At the r²SCAN level, rhombohedral PbLi8O6 (R-3) shows a unit cell volume (hexagonal axes) of 412.6 Å³ and a number of atoms in the cell of 45.
At the r²SCAN+D3(BJ) level, NaLiIn2Te4 (I-4) shows a unit cell volume of 563.6 Å³ and a number of formula units Z of 2.
According to r²SCAN+SOC, Sr2PbS3 (P-3m1) has a unit cell volume of 164.2 Å³ and a number of formula units Z of 1.
At the r²SCAN level, rhombohedral InAgLi2Cl6 (R3) shows a unit cell volume (hexagonal axes) of 653.4 Å³ and a number of formula units Z of 3.
At the r²SCAN level, tetragonal GaNb2Ti (P4/mmm) shows a unit cell volume of 67.08 Å³ and a number of formula units Z of 1.
According to r²SCAN, Hf3TiO8 (Fmm2) has a unit cell volume of 522.7 Å³ and a number of formula units Z of 4.
According to r²SCAN+rVV10, Sr2Fe2O5 (Ima2) has a unit cell volume of 480.2 Å³ and a number of atoms in the cell of 36.
According to r²SCAN+U, AlTi2O4 (Fd-3m) has a unit cell volume of 590.8 Å³ and a number of formula units Z of 8.
At the HSE06 level, monoclinic As2O5 (C2/c) shows a unit cell volume (28 atoms) of 321.7 Å³.
At the SOGGA level, Ti6NbAlC4 (P-6m2) shows a unit cell volume of 149.6 Å³ and a number of atoms in the cell of 12.
At the BLYP level, Cs2MgGe3Se8 (P212121) (remark: it relaxed far from the starting structure) shows a unit cell volume of 2203 Å³, a number of atoms in the cell of 56 and a volume per atom of 39.34 Å³.
At the HSE06 level, tetragonal HgKCsSe2 (I-4m2) shows a unit cell volume (10 atoms) of 353.6 Å³.
At the HSE06 level, cubic FeLiO2 (Fd-3m) shows a unit cell volume (64 atoms) of 579.8 Å³.
At the HSE06 level, tetragonal In4AgNi (P4/mmm) shows a unit cell volume (Z = 1) of 130.4 Å³.
According to PBE, orthorhombic In2Sc3YN6 (Pmm2) has a unit cell volume (Z = 1) of 151.2 Å³.
According to r²SCAN, MnFe2B2 (P4/mbm) has a unit cell volume of 89.30 Å³ and a number of atoms in the cell of 10.
At the PBE+U level, monoclinic Sn2VSr3O9 (C2/c) shows a unit cell volume (60 atoms) of 792.0 Å³.
According to PET-OMat-S (machine-learned potential), tetragonal Be3Cd2Te5 (I-4m2) has a unit cell volume of 552.7 Å³ and a number of atoms in the cell of 20.
According to MS1, trigonal NbWC (P-3m1) has a unit cell volume (Z = 2) of 78.84 Å³.
At the r²SCAN level, Pt3Zn5Sn2 (P63/mmc) shows a unit cell volume of 340.8 Å³, a number of formula units Z of 2 and a volume per atom of 17.04 Å³.
At the PBEsol level, Ca2ThTe2S2 (Cmmm) shows a unit cell volume of 419.3 Å³, a number of atoms in the cell of 14 and a volume per atom of 29.95 Å³.
According to LDA, RbInSe (Cmcm) has a unit cell volume (Z = 4) of 380.0 Å³ and a volume per atom of 31.67 Å³.
At the EAM (force field) level, ZrTi5 (P-6m2) shows a unit cell volume of 112.8 Å³ and a number of atoms in the cell of 6.
At the HSE06 level, monoclinic Nb2Sn2O7 (C2/m) shows a unit cell volume (22 atoms) of 319.2 Å³ and a volume per atom of 14.51 Å³.
At the PBEsol level, cubic SnIr7 (Fm-3m) shows a unit cell volume (32 atoms) of 468.7 Å³ and a volume per atom of 14.65 Å³.
At the r²SCAN level, tetragonal Hf2Ce2O5S2 (I4/mmm) shows a unit cell volume of 384.6 Å³ and a number of atoms in the cell of 22.
According to vdW-DF3-opt2, hexagonal CuI (P63/mmc) has a unit cell volume (Z = 4) of 227.1 Å³ and a volume per atom of 28.39 Å³.
According to r²SCAN, Ba2BiGaO6 (Fm-3m) has a unit cell volume (40 atoms) of 556.4 Å³.
According to r²SCAN, CIPS (InCuP2S6) has a unit cell volume (Z = 4) of 830.0 Å³ and a volume per atom of 20.75 Å³.
According to SevenNet-l3i5 (machine-learned potential), PdPt7Sn (Imm2) has a unit cell volume of 291.5 Å³ and a number of formula units Z of 2.
According to HSE06, gamma-orthorhombic B has a unit cell volume (28 atoms) of 193.5 Å³.
According to r²SCAN, Hf25Zr6FeC32 (Pm-3m) has a unit cell volume of 801.3 Å³ and a number of formula units Z of 1.